{"compound": "Ag3NbTe4", "space_group": "P-43m", "method": "r2SCAN+rVV10", "min. optical phonon freq. (Γ point) [cm⁻¹]": 36, "ω_max(Γ) with LO–TO splitting [cm⁻¹]": 236}
{"compound": "NiTi4H5", "space_group": "Imm2", "method": "PBEsol", "min. optical phonon freq. (Γ point) [cm⁻¹]": 110, "highest Γ-point phonon frequency without LO–TO splitting [cm⁻¹]": 1410, "ν(H) for oscillation in unison with its own images [cm⁻¹]": 1279}
{"compound": "AgLuTe2", "space_group": "P-42_1m", "method": "r2SCAN+rVV10", "min. optical phonon freq. (Γ point) [cm⁻¹]": 37, "maximum vibrational wavenumber [cm⁻¹]": 164}
{"compound": "TlKCl2", "space_group": "P4/mmm", "method": "r2SCAN+rVV10", "min. optical phonon freq. (Γ point) [cm⁻¹]": 31, "ω_max(Γ) with LO–TO splitting [cm⁻¹]": 201, "mean wavenumber of the polar vibrational modes [cm⁻¹]": 36}
{"compound": "AgBSe2", "space_group": "I-42d", "method": "r2SCAN+rVV10", "min. optical phonon freq. (Γ point) [cm⁻¹]": 23, "ω_max(Γ) with LO–TO splitting [cm⁻¹]": 605}
{"compound": "BiThO3(IO3)", "space_group": "Pbca", "method": "r2SCAN+D4", "min. optical phonon freq. (Γ point) [cm⁻¹]": 17, "ω_max(Γ) with LO–TO splitting [cm⁻¹]": 787, "minimum eigenvalue of the static dielectric tensor": 19.92}
{"compound": "Li7Ba2Au", "space_group": "R3m", "method": "r2SCAN", "min. optical phonon freq. (Γ point) [cm⁻¹]": 21, "highest Γ-point phonon frequency without LO–TO splitting [cm⁻¹]": 353, "ν(Ba) for oscillation in unison with its own images [cm⁻¹]": 46}
{"compound": "Bi2MgSr", "space_group": "P4/nmm", "method": "r2SCAN", "min. optical phonon freq. (Γ point) [cm⁻¹]": -73, "highest Γ-point phonon frequency without LO–TO splitting [cm⁻¹]": 260}
{"compound": "AlHgS2", "space_group": "P2_1/c", "method": "r2SCAN+rVV10", "min. optical phonon freq. (Γ point) [cm⁻¹]": 33, "ω_max(Γ) with LO–TO splitting [cm⁻¹]": 511}
{"compound": "AlBeF5", "space_group": "Cc", "method": "r2SCAN+rVV10", "min. optical phonon freq. (Γ point) [cm⁻¹]": 108, "ω_max(Γ) with LO–TO splitting [cm⁻¹]": 971}
{"compound": "Tl2NaKCl6", "space_group": "R3", "method": "r2SCAN+rVV10", "min. optical phonon freq. (Γ point) [cm⁻¹]": 8, "ω_max(Γ) with LO–TO splitting [cm⁻¹]": 281}